Computed values

Within r2SCAN, CoZrSc4 (No. 123) is found to have a reflection dip wavelength λ_dip of 410 nm and a reflectance at the local minimum of the reflection spectrum of 43 %.

BaAs2Bi (No. 12) was studied in PET-OMAD-S (machine-learned potential), where its E_form equals -0.50 eV atom⁻¹.

Within r2SCAN, Pd3RhTi4 (No. 123) is found to have a d(log moment)/d(log volume) of 1.17 and an incompressibility K of 172 GPa.

AmOI (No. 129) was studied in r2SCAN+rVV10, where its number of electrons in occupied 5p states per I atom equals 5.2 and its occupied I 5p band center relative to the Fermi level equals -2.42 eV.

Within r2SCAN, the Cd2Mg2TeSe3(11-1) surface (No. 5) is found to have a surface formation energy of 0.40 J/m².

AlCr8Ta2Hf (No. 156) was studied in r2SCAN, where its ε1 at 633 nm equals 5.1 and its Im(ε) at 633 nm equals 36.

Zr on Y's site in BaYCuTe3 (Cmcm) was studied in r2SCAN+rVV10 with HSE06 band edges (remark: further charges may be stable), where its donor level (+/0) above Ev equals 0.81 eV and its donor level (+/0) below Ec equals 0.35 eV.

Within r2SCAN+rVV10, RuZnSb6 (C2/m) is found to have a N(EF) with SOC of 0.44 per eV per atom.